DFT results

Within r2SCAN+rVV10, SrRhSb (space group P21/c) is found to have a volume of the conventional unit cell (12 atoms) of 308.4 Å³.
TiHf2V (space group F-43m) was studied in PBEsol, where its volume of the conventional unit cell equals 289.5 Å³ and its number of atoms in the cell equals 16.
Within PBEsol, ZrNbO4 (space group P4/mmm) is found to have a volume of the conventional unit cell (Z = 1) of 62.72 Å³.
Within LDA, GaP (space group P63/mmc) is found to have a volume of the conventional unit cell of 65.02 Å³ and a number of formula units Z of 2.
Within r2SCAN+rVV10, CsScO2 (space group R-3m) is found to have a volume of the conventional unit cell (hexagonal axes, Z = 3) of 191.3 Å³.
Ta2Nb4FeIr (space group Pm) was studied in r2SCAN, where its volume of the conventional unit cell (Z = 1) equals 132.9 Å³.
Within r2SCAN+rVV10, GeH4 (space group R3) is found to have a volume of the conventional unit cell (hexagonal axes, 60 atoms) of 560.4 Å³.
Within r2SCAN+U, CaFeO2 (space group I41/amd) is found to have a volume of the conventional unit cell (32 atoms) of 384.6 Å³.
Ba2ZnO3 (space group Immm) was studied in PBEsol, where its volume of the conventional unit cell equals 207.5 Å³, its number of atoms in the cell equals 12 and its volume per atom equals 17.30 Å³.
CoNi2Cu (space group Pmm2) was studied in PBEsol, where its volume of the conventional unit cell (4 atoms) equals 42.46 Å³ and its volume per atom equals 10.62 Å³.
WCu5 (space group C2/m) was studied in HSE12s, where its volume of the conventional unit cell equals 152.2 Å³ and its number of formula units Z equals 2.
half-Heusler LiInSn (space group F-43m) was studied in PET-OMAD-S (machine-learned potential), where its volume of the conventional unit cell equals 297.9 Å³, its number of atoms in the cell equals 12 and its volume per atom equals 24.83 Å³.
Within r2SCAN, Sc6N5 (space group C2/m) is found to have a volume of the conventional unit cell of 276.1 Å³ and a number of atoms in the cell of 22.
Ba6RhPd2Au (space group R3) was studied in r2SCAN, where its volume of the conventional unit cell (hexagonal axes, Z = 3) equals 1198 Å³.
Within r2SCAN+U, CrVO3 (space group Pnma) is found to have a volume of the conventional unit cell of 192.2 Å³ and a number of formula units Z of 4.
Within vdW-DF, TiAg2In (space group P2/m) is found to have a volume of the conventional unit cell (Z = 1) of 80.10 Å³.